With r2SCAN with HSE06 band edges, we obtain for the oxygen self-interstitial in zinc tantalate (#60) (remark: further charges may be stable) a trap level E_t − E_v (0/2-) of 2.78 eV and a trap depth E_c − E_t (0/2-) of 1.87 eV.
Calculations on O on P's site next to O on P's site in zinc-blende InP (F-43m) with HSE06 yield a trap level E_t − E_v (2+/0) of 0.69 eV and a trap depth E_c − E_t (2+/0) of 0.66 eV.
Calculations on a vacant oxygen site in CaZnO2 (#33) (site 4a at 0.1 0.14 0.45) with DD-RSH-CAM (remark: further charges may be stable) yield a trap level E_t − E_v (2+/+) of 3.24 eV, a trap depth E_c − E_t (2+/+) of 2.25 eV, a trap level E_t − E_v (+/0) of 3.71 eV and a trap depth E_c − E_t (+/0) of 1.78 eV.
Calculations on an interstitial hydrogen atom in CuMg2InS4 (#121) with r2SCAN with HSE06 band edges yield a trap level E_t − E_v (+/-) of 1.63 eV and a trap depth E_c − E_t (+/-) of 0.77 eV.
Calculations on a potassium atom occupying a cesium lattice site in CsOH·3H2O (#14) with HSE06 yield a trap level E_t − E_v (+/0) of 0.69 eV and a trap depth E_c − E_t (+/0) of 5.82 eV.
Calculations on Ti on Ta's site in Sr2NdTaO6 (P21/c) with r2SCAN with HSE06 band edges (remark: further charges may be stable; 4f levels left out) yield a trap level E_t − E_v (+/0) of 1.16 eV, a trap depth E_c − E_t (+/0) of 4.11 eV, a trap level E_t − E_v (0/-) of 1.19 eV, a trap depth E_c − E_t (0/-) of 4.08 eV, a trap level E_t − E_v (-/2-) of 5.08 eV and a trap depth E_c − E_t (-/2-) of 0.19 eV.
Calculations on a manganese atom occupying a hafnium lattice site in Hf3O3N2 (#8) (site 2a at 0.73 0 0.88) with HSE06 yield a trap level E_t − E_v (-/2-) of 2.33 eV and a trap depth E_c − E_t (-/2-) of 2.22 eV.
With HSE06, we obtain for Mg on Dy's site in DyAl3Cl12 (P3112) (remark: 4f levels left out) a trap level E_t − E_v (+/0) of 0.35 eV, a trap depth E_c − E_t (+/0) of 5.36 eV, a trap level E_t − E_v (0/-) of 1.13 eV and a trap depth E_c − E_t (0/-) of 4.58 eV.
With HSE06, we obtain for Ga vacancy in CuAu-I ordered InGaAs2 (P-4m2) a trap level E_t − E_v (+/0) of 0.70 eV and a trap depth E_c − E_t (+/0) of 0.00 eV.
Calculations on a nitrogen atom occupying a selenium lattice site in Cu2CdSnSe2S2 (#5) with r2SCAN with HSE06 band edges yield a trap level E_t − E_v (0/-) of 0.06 eV and a trap depth E_c − E_t (0/-) of 0.80 eV.
With r2SCAN+rVV10 with HSE06 band edges, we obtain for the selenium self-interstitial in CdZnSe2 (#115) a trap level E_t − E_v (+/0) of 0.28 eV and a trap depth E_c − E_t (+/0) of 1.56 eV.
Calculations on a vanadium atom occupying a lanthanum lattice site in La4Si2O7S3 (#141) (site 16h at 0 0.01 0.34) with HSE06 yield a trap level E_t − E_v (+/0) of 0.36 eV, a trap depth E_c − E_t (+/0) of 3.39 eV, a trap level E_t − E_v (0/-) of 1.39 eV and a trap depth E_c − E_t (0/-) of 2.35 eV.
Calculations on Sb vacancy in BiSbTe3 (R3m) with r2SCAN+rVV10 with HSE06 band edges (remark: further charges may be stable) yield a trap level E_t − E_v (+/3-) of 0.03 eV and a trap depth E_c − E_t (+/3-) of 0.61 eV.
Calculations on a complex of a gallium atom occupying an aluminum lattice site and an yttrium atom occupying an aluminum lattice site in wurtzite aluminium nitride with HSE06 yield a trap level E_t − E_v (+/0) of 0.14 eV and a trap depth E_c − E_t (+/0) of 5.46 eV.
Calculations on antisite selenium on the zinc sublattice in Cd4ZnSe5 (#160) with DD-RSH-CAM yield a trap level E_t − E_v (2+/+) of 0.24 eV, a trap depth E_c − E_t (2+/+) of 1.84 eV, a trap level E_t − E_v (+/0) of 0.61 eV, a trap depth E_c − E_t (+/0) of 1.47 eV, a trap level E_t − E_v (0/-) of 2.03 eV and a trap depth E_c − E_t (0/-) of 0.05 eV.
Calculations on an interstitial hydrogen atom in barium tetragermanate (#150) with HSE06 (remark: The perfect crystal gains by a distortion that a defect or a carrier set off in another calculation, so it is probably unstable at 0 K, and these numbers are for the undistorted form) yield a trap level E_t − E_v (+/-) of 4.30 eV and a trap depth E_c − E_t (+/-) of 0.96 eV.
With HSE06, we obtain for interstitial F in SrSc2F8 (C2/m) a trap level E_t − E_v (+/0) of 0.80 eV, a trap depth E_c − E_t (+/0) of 7.30 eV, a trap level E_t − E_v (0/-) of 2.01 eV and a trap depth E_c − E_t (0/-) of 6.09 eV.
With r2SCAN with HSE06 band edges, we obtain for the lanthanum self-interstitial in lanthanum zirconium oxide (#227) (remark: further charges may be stable) a trap level E_t − E_v (3+/+) of 4.32 eV and a trap depth E_c − E_t (3+/+) of 1.29 eV.
Calculations on an arsenic atom occupying a silicon lattice site in full-Heusler Fe2TiSi with r2SCAN with HSE06 band edges yield a trap level E_t − E_v (+/0) of 1.92 eV and a trap depth E_c − E_t (+/0) of 0.01 eV.
Calculations on F on O's site in CaCu2O4 (I41/a) with HSE06 yield a trap level E_t − E_v (+/0) of 1.20 eV, a trap depth E_c − E_t (+/0) of 1.07 eV, a trap level E_t − E_v (0/-) of 1.61 eV and a trap depth E_c − E_t (0/-) of 0.65 eV.
Calculations on a vacant zinc site in kesterite Ag2ZnGeS4 with r2SCAN with HSE06 band edges yield a trap level E_t − E_v (2+/0) of 0.23 eV and a trap depth E_c − E_t (2+/0) of 1.92 eV.
Calculations on F on O's site in TiO2-II (Pbcn) with DD-RSH-CAM (remark: further charges may be stable) yield a trap level E_t − E_v (+/0) of 3.84 eV and a trap depth E_c − E_t (+/0) of 1.04 eV.
Calculations on a vacant zinc site in Mg2HgZnS4 (#121) with DD-RSH-CAM (remark: further charges may be stable) yield a trap level E_t − E_v (4+/2+) of 0.57 eV, a trap depth E_c − E_t (4+/2+) of 2.95 eV, a trap level E_t − E_v (2+/0) of 1.39 eV, a trap depth E_c − E_t (2+/0) of 2.13 eV, a trap level E_t − E_v (0/2-) of 1.94 eV and a trap depth E_c − E_t (0/2-) of 1.58 eV.
Calculations on a sulfur atom occupying a fluorine lattice site in K5Y2Si4O13F (#11) with r2SCAN with HSE06 band edges yield a trap level E_t − E_v (+/0) of 0.81 eV, a trap depth E_c − E_t (+/0) of 5.36 eV, a trap level E_t − E_v (0/-) of 2.09 eV and a trap depth E_c − E_t (0/-) of 4.08 eV.
With DD-RSH-CAM, we obtain for an antimony atom occupying a silicon lattice site in BaRh2Si9 (#15) (site 4e at 0 0.75 0.25) (remark: further charges may be stable) a trap level E_t − E_v (+/0) of 0.17 eV and a trap depth E_c − E_t (+/0) of 0.00 eV.
With HSE06, we obtain for Ho on Sr's site in Sr2MgSb2 (Cmc21) (site 4a at 0 0.03 0) (remark: 4f levels left out) a trap level E_t − E_v (+/0) of 1.34 eV and a trap depth E_c − E_t (+/0) of 0.02 eV.
With r2SCAN+rVV10 with HSE06 band edges, we obtain for an interstitial hydrogen atom in bismuth disulfide (#12) a trap level E_t − E_v (+/-) of 1.24 eV and a trap depth E_c − E_t (+/-) of 0.45 eV.
With r2SCAN with HSE06 band edges, we obtain for a gallium atom occupying a germanium lattice site in Ge7Si9 (#6) (site 1a at 0.63 0 0.63) a trap level E_t − E_v (0/-) of 0.02 eV and a trap depth E_c − E_t (0/-) of 0.97 eV.
With r2SCAN with HSE06 band edges, we obtain for Cs vacancy in CsLiSO4 (Pnma) (remark: further charges may be stable; The perfect crystal gains by a distortion that a defect or a carrier set off in another calculation, so it is probably unstable at 0 K, and these numbers are for the undistorted form) a trap level E_t − E_v (0/-) of 1.71 eV and a trap depth E_c − E_t (0/-) of 5.42 eV.
With HSE06, we obtain for O on C's site next to Sn on C's site in C (Fd-3m) a trap level E_t − E_v (-/2-) of 4.35 eV and a trap depth E_c − E_t (-/2-) of 0.95 eV.
Calculations on N on O's site in SiO2 (I-42d) with HSE06 yield a trap level E_t − E_v (+/0) of 1.21 eV, a trap depth E_c − E_t (+/0) of 6.50 eV, a trap level E_t − E_v (0/-) of 3.98 eV and a trap depth E_c − E_t (0/-) of 3.73 eV.
Calculations on antisite aluminum on the arsenic sublattice in WZ aluminium arsenide with HSE06 (remark: further charges may be stable) yield a trap level E_t − E_v (4+/+) of 0.04 eV, a trap depth E_c − E_t (4+/+) of 2.35 eV, a trap level E_t − E_v (+/0) of 0.59 eV, a trap depth E_c − E_t (+/0) of 1.80 eV, a trap level E_t − E_v (0/-) of 1.04 eV and a trap depth E_c − E_t (0/-) of 1.35 eV.